Simulation summary

Task: estimate the r2SCAN+rVV10 with HSE06 band edges result for Cd on Te's site in Mg2CdTe3 [Cc] (site 4a at 0.37 0.09 0.12).
Answer: unpaired-electron count n_unp at a net charge of +2 0.00, unpaired-electron count n_unp at a net charge of +1 1, unpaired-electron count n_unp at a net charge of 0 0.00 and unpaired-electron count n_unp at a net charge of -1 1

Q: What does r2SCAN+rVV10 with HSE06 band edges give for the S_i defect in orthorhombic strontium indium sulfide SrIn2S4 [Fddd]?
A: The unpaired-electron count n_unp at a net charge of +2 is 0.00, the unpaired-electron count n_unp at a net charge of +1 is 1, the unpaired-electron count n_unp at a net charge of 0 is 0.00 and the unpaired-electron count n_unp at a net charge of -2 is 0.00.

Q: What does r2SCAN with HSE06 band edges give for the H_i defect in tetragonal hafnium titanium oxide HfTiO4 [I41/a]?
A: The unpaired-electron count n_unp at a net charge of +1 is 0.00, the unpaired-electron count n_unp at a net charge of 0 is 1 and the unpaired-electron count n_unp at a net charge of -1 is 0.00.

Q: What does r2SCAN with HSE06 band edges give for the O_i defect in monoclinic Cd2Na3AsO6 [C2/m]?
A: The unpaired-electron count n_unp at a net charge of +1 is 1, the unpaired-electron count n_unp at a net charge of 0 is 0.00 and the unpaired-electron count n_unp at a net charge of -1 is 1.